{"formula": "cobalt orthosilicate", "sg": "Pnma", "xc": "r2SCAN+U", "isochoric specific heat at 298 K [J/(g K)]": 0.592}
{"formula": "KZr4Cu2Si4P2Se2F", "sg": "P-4m2", "xc": "r2SCAN+rVV10", "energy of formation [eV per atom]": -1.20}
{"formula": "CsInSn2F8", "sg": "P-1", "xc": "r2SCAN + spin-orbit coupling", "valence spin splitting [meV]": 0.00, "valence spin splitting coefficient α [eV Å]": 0.00, "conduction spin splitting [meV]": 0.00, "conduction spin splitting coefficient α [eV Å]": 0.00}
{"formula": "Im-3m Ta(110) on P4mm PbTiO3(100)", "xc": "r2SCAN+rVV10", "remark": "this method failed a lab check: work of separation", "work of separation [J/m²]": 2.57}
{"formula": "Pt5ZnAl2", "sg": "Cmmm", "xc": "DFT (r2SCAN)", "volume [Å³ per atom]": 14.5}
{"formula": "TiV2B6", "sg": "P6/mmm", "xc": "DFT (r2SCAN)", "plasma frequency [eV]": 5.23, "rms Fermi velocity [×10⁵ m/s]": 5.11, "resistivity times mean free path [×10⁻¹⁶ Ω m²]": 9.69, "lowest plasma frequency [eV]": 5.17, "highest plasma frequency [eV]": 5.34, "resistivity times mean free path along best axis [×10⁻¹⁶ Ω m²]": 9.55}
{"formula": "Mg2Zr2CuAgAu2", "sg": "P-4m2", "xc": "DFT (r2SCAN)", "interband ε2 (0.5 eV)": 42, "interband ε2 (0.75 eV)": 47, "interband ε2 (1 eV)": 35, "interband ε2 (1.25 eV)": 28, "interband ε2 (1.5 eV)": 20, "interband ε2 (2 eV)": 15}
{"formula": "WCr2PtP", "sg": "P4/mmm", "xc": "hybrid DFT (HSE06)", "net moment [μB per atom]": 0.09}
{"formula": "K4SrP2S8", "sg": "Ibam", "xc": "r2SCAN+rVV10", "nearest neighbours (P–S) [Å]": 2.03, "nearest neighbours (Sr–S) [Å]": 3.11, "nearest neighbours (K–S) [Å]": 3.12}
{"formula": "SrCaIn4O8", "sg": "R3m", "case": "absolute temperature 600 K", "xc": "DFT (r2SCAN)", "median free path (heat carriers) [nm]": 30, "median speed (heat carriers) [km/s]": 2.5, "median lifetime (heat carriers) [ps]": 9.6}
{"formula": "RbBSe3", "sg": "P21/c", "case": "P_Se center, Wyckoff site 4e at 0.44, 0.68, 0.68, growth conditions giving the lowest defect formation energy", "xc": "r2SCAN+rVV10 with HSE06 band edges", "formation energy with Fermi level at valence band top (charge +1) [eV]": 0.83, "formation energy with Fermi level at valence band top (charge 0) [eV]": 1.37, "formation energy with Fermi level at valence band top (charge -1) [eV]": 2.23}
{"formula": "ZrFe15P64", "sg": "C2", "xc": "DFT (r2SCAN)", "volume [Å³ per atom]": 14.4}